DFT results

MgAu5Ga (P4/mmm), (113) surface by r²SCAN → γ_surf 0.8 J/m2
alpha-WC, (11-20)-oriented surface by r²SCAN → γ_surf 4.0 J/m2 [experiment: WC (P-6m2): mean surface energy = 2.8 J/m²]
LuTiSb (I4/mmm), (001)-oriented surface by r²SCAN → γ_surf 0.9 J/m2
Sr2Bi2Se5 (P-3m1), (0001)-oriented surface, outermost layer Se, subsurface Bi by r2SCAN+rVV10 → γ_surf 0.1 J/m2
hexagonal perovskite CsMgCl3, (11-20)-oriented surface by r²SCAN → γ_surf 0.2 J/m2
ZnGa2S4 (Fd-3m), (111)-oriented surface by PBEsol → γ_surf 0.3 J/m2
La2GaTe (R-3m), (11-20) surface, 4.3 Å film by r²SCAN → γ_surf 0.8 J/m2
Sb(N3)Cl4 (P2_1/c), (10-2)-oriented surface by r2SCAN+rVV10 → γ_surf 0.1 J/m2
SrRh2Al10 (Cmcm), (021)-oriented surface by r²SCAN → γ_surf 1.2 J/m2
AgCu6 (Immm), (100)-oriented surface, 6.6 Å film by EAM (force field) → γ_surf 1.4 J/m2
Ge2Sb2S5 (P-3m1), (0001)-oriented surface, outermost layer S, subsurface Ge by r2SCAN+rVV10 → γ_surf 0.1 J/m2
Y2Te3 (Immm), (010) surface by r2SCAN+rVV10 → γ_surf 0.5 J/m2
CuS2 (Pa-3), (210)-oriented surface by r²SCAN → γ_surf 0.5 J/m2
InGa3N4 (Cm), (010) surface by r²SCAN → γ_surf 1.7 J/m2
Mg2Ge2As3P (C2), (30-1)-oriented surface, outermost layer Mg2Ge2As3P, subsurface Mg2Ge2As3P by r²SCAN → γ_surf 0.7 J/m2
Nb (Cccm), (001)-oriented surface, 4.8 Å film by HSE12s+SOC (remark: doubtful: it includes the strain energy of another functional's geometry) → γ_surf 2.3 J/m2 [experiment: Nb (Im-3m): mean surface energy = 2.1 J/m² (high temperature, printed temperature unit doubtful)]
Y3NiGe2 (Pnma), (101) surface by r2SCAN+rVV10 → γ_surf 1.2 J/m2
CaSeO4 (I4_1/a), (112)-oriented surface by r2SCAN+rVV10 → γ_surf 0.8 J/m2
Mg2TcO4 (Imm2), (011)-oriented surface by r²SCAN (remark: may be polar) → γ_surf 1.8 J/m2
B2 TiZn (Pm-3m), (211)-oriented surface by r²SCAN → γ_surf 2.1 J/m2
IrB (P4/nmm), (100)-oriented surface, 8.5 Å film by PBEsol → γ_surf 2.7 J/m2
AlBAs2 (R3m), (11-20)-oriented surface, 5.5 Å film by r²SCAN → γ_surf 0.7 J/m2
CeOsSi3 (I4mm), (100)-oriented surface, 12.5 Å film by PET-OMat-S (machine-learned potential) → γ_surf 1.4 J/m2
Zr2CrAl3 (R-3m), (01-12)-oriented surface by r²SCAN → γ_surf 1.9 J/m2
CoGaAl2 (P4_2/mnm), (111)-oriented surface, no spin by r2SCAN+rVV10 → γ_surf 1.6 J/m2
OsIr7Al8 (Pm-3m), (321)-oriented surface by PBEsol → γ_surf 2.7 J/m2
YMn2Ge2 (I4/mmm), (100)-oriented surface, 3.9 Å film by r²SCAN (remark: doubtful) → γ_surf 1.4 J/m2
Mg2CdZnSe4 (I-42m), (114)-oriented surface by r²SCAN → γ_surf 0.6 J/m2
VMo2 (Cmcm), (010)-oriented surface, 13.0 Å film by LDA (remark: doubtful: it includes the strain energy of another functional's geometry) → γ_surf 3.3 J/m2
delafossite CuRhO2, (01-12)-oriented surface, outermost layer O, subsurface CuRh by r²SCAN → γ_surf 1.2 J/m2
Zn2(NH2)F3 (P2_1), (102)-oriented surface by r²SCAN → γ_surf 0.3 J/m2
Cu2SiS3 (Fdd2), (010)-oriented surface, 5.5 Å film by r²SCAN → γ_surf 0.4 J/m2